First-principles data

r2SCAN meta-GGA predicts that orthorhombic Sr2CaGa2Ge2 (#71) has a (ρλ)_max (worst transport axis) of 230 ×10⁻¹⁶ Ω m².
r2SCAN meta-GGA predicts that orthorhombic Sc6Rh5Ag (#71) has a compression modulus of 137 GPa.
r2SCAN meta-GGA predicts that the (001) surface of Ta5Ge3 (I4/mcm) (ending in TaGe2 over 2 Ta and, on the other side, ending in 2 Ta over Ge) has an average surface energy of 2.62 J/m² and an average of the principal surface stresses (mean of both faces, tension positive) of 2.3 N/m.
r2SCAN meta-GGA gives tetragonal Ti5MnGa2 (#139) an abs(C_Q) for Ga of 12.0 MHz and a highest ν_NQR(Ga) of 5.98 MHz.
r²SCAN+rVV10 gives monoclinic K2SrNpBr8 (#10) a formation energy per atom of -1.90 eV per atom.
r²SCAN+rVV10 predicts that monoclinic ordered GeTe0.75Se0.25 (#13) has a magnetic moment of 0.00 μB per atom.
r2SCAN meta-GGA gives tetragonal Ca4Au3Ge (#139) a shear modulus of 24.7 GPa, an E of 64.2 GPa, a negative ratio of transverse to axial strain of 0.30, a mass density of 7.25 g/cm3, a bulk modulus of elasticity of 53.9 GPa and a universal elastic anisotropy (A_U) of 0.42.
r2SCAN meta-GGA predicts that orthorhombic Ti2MoAl3 (#65) has a N(E_F) of 0.57 per eV per atom.
optB86b-vdW predicts that tetragonal V4CrNi (#123) has a mean density of states in a window of roughly ±0.2 eV centred on E_F of 1.281 states/eV per atom.
r²SCAN+rVV10 gives tetragonal AgMg2AlSe4 (#121) (T/K = 300) an a-axis lattice thermal conductivity of a single 100 nm grain of 1.4 W/m-K, a lattice thermal conductivity κ_L of an individual 100 nm crystallite along the b axis of 1.4 W/m-K and an intragranular κ_lat along the c axis (grain size 100 nm) of 1.5 W/m-K.
r2SCAN meta-GGA predicts that orthorhombic Nd2SnS5 (#55) has a hole mass along the a-axis of 0.62 m_0, an effective hole mass along the crystallographic c axis of 0.94 m_0 and a m_h* along b of 1.6 m_0.
r²SCAN+U gives triclinic Fe9(PO4)8 (#2) a saturation magnetization of 0.11 T.
r2SCAN meta-GGA gives an excess electron self-trapped as a small polaron in zinc blende ZnSe (remark: no self-trapped carrier was found) an E_trap of 0.00 eV.
r²SCAN+rVV10 gives Ge2As2Te5 (P-3m1) a volume per atom of 27.4 A^3/atom.
HSE06+BSE predicts that trigonal AlAgMo2O8 (#164) has a binding energy E_b of the lowest-energy direct exciton of 1.787 eV, a photon energy of the first optically allowed exciton resonance of 3.696 eV and a refractive index at 589 nm including excitonic effects of 2.002.
r²SCAN+rVV10 gives monoclinic Li3Ba2US6 (#12) a shortest Li–S bond length of 2.45 Å, a shortest U–S bond length of 2.62 Å and a shortest Ba–S bond length of 3.10 Å.
Boltzmann equation in r²SCAN predicts that trigonal BaSr2O3 (#164) has a relative coherence contribution to the lattice thermal conductivity at 300 K (BTE, r2SCAN) of 6.22 %, a highest-to-lowest directional ratio of lattice thermal conductivity κ_l at 300 K obtained by solving the BTE with r2SCAN force constants of 1.02, a smallest principal value of the lattice thermal conductivity tensor at 300 K from the Boltzmann transport equation with r²SCAN of 4.14 W/m-K, an average phonon broadening relative to mode frequency at 300 K from the BTE with the r2SCAN functional of 3.79 %, a mean κ_lat at T = 300 K obtained by solving the phonon Boltzmann equation with r2SCAN force constants of 4.20 W/m-K and an average lattice thermal conductivity at 300 K for a grain size of 20 nm (r2SCAN) of 2.23 W/m-K.
r2SCAN meta-GGA gives a crystalline Nb3VN4 gate on amorphous HfO2, with 4.5 interfacial O atoms per nm² (remark: a learned potential made the glass) a work function of the separated electrode of 5.783 eV.
r²SCAN+U predicts that trigonal K3TlCo2F9 (#164) has an E(VB) − E(VB−1) in the spin channel of the valence-band maximum of 0.42 eV.
r2SCAN meta-GGA gives Ag2IrF7 (C2/c) a volume per atom of 13.8 A^3/atom.
r²SCAN+rVV10 predicts that triclinic C22H30FeO4 (#2) has an effective mass of electrons of 19.00 m_0.
r²SCAN+rVV10 gives tetragonal CsTl(SeH)2 (#87) a volume per atom of 25.4 A^3/atom.
PET-OMat-S (machine-learned potential) gives triclinic Ga3NPSb (#1) a volume per atom of 19.7 A^3/atom.
r2SCAN meta-GGA gives hexagonal Ni2TiSn (#194) a volume-normalised absorption cross-section of a small spherical particle in water over 400–700 nm of 10 μm²/μm³ and a volume-normalised absorption cross-section of a small spherical particle in water over 700–1350 nm of 4.0 μm²/μm³.
SevenNet-0 (machine-learned potential) predicts that tetragonal Zr4Al (#87) has a volume per atom of 21.8 A^3/atom.
r2SCAN meta-GGA gives orthorhombic TaCrCo (#74) a largest magnetic moment from the spin density integrated over an atomic sphere of 1.23 μB, a splitting between spin-up and spin-down bands averaged over the top 1 eV of filled states of 0.148 eV, a splitting between spin-up and spin-down bands averaged over the bottom 1 eV of empty states of 0.12 eV and a maximum current spin polarization of 9 %.
HSE06 hybrid DFT gives Se on Ge's site in Ge3SeS2 (P21/m) (site 2e at 0.34 0.25 0.83) (remark: further charges may be stable) a trap level E_t − E_v (0/2−) of 0.32 eV and a trap depth E_c − E_t (0/2−) of 0.58 eV.
r2SCAN meta-GGA predicts that SrTaO2N (Cc) (at 300 K) has an a-axis lattice thermal conductivity of 5.0 W/m-K, a lattice thermal conductivity along the b axis of 3.9 W/m-K and a κ_L along c of 4.8 W/m-K.
r2SCAN meta-GGA predicts that orthorhombic Y2Ga (#62) has an average net Bader charge per Y atom of 1.28 e and an average net Bader charge per Ga atom of -2.56 e.
r²SCAN+rVV10 and r²SCAN predicts that monoclinic Cu2Al2Te3Se (#5) has an electron polaron coupling constant α of 0.166, an electron polaron stabilization energy of 6.2 meV, an effective mass of the electron polaron of 0.19 m_0, a Fröhlich polaron coupling constant for holes of 0.265, an E_b (hole polaron) of 9.9 meV and an average energy of the polar longitudinal-optic modes of 37 meV.
HSE06 hybrid DFT predicts that Sn incorporated on the Ga sublattice neighboring W incorporated on the In sublattice (Sn_Ga–W_In) in monoclinic indium gallium zinc oxide (#10) (chemically ordered alloy) (remark: Sn_Ga–W_In(+4) can rearrange into a lower defect; Sn_Ga–W_In(+4) may not be converged) has a net spin moment at charge +4 of 0 μB.
rev-vdW-DF2 gives trigonal Sn3HfS3Se5 (#156) (+1% (0001) biaxial strain) a median energy of optical excitations of 3.699 eV, a strain-induced change in total energy of 1.886 meV atom⁻¹ and a mean in-plane stress σ_∥ (positive = tensile) of 1.239 GPa.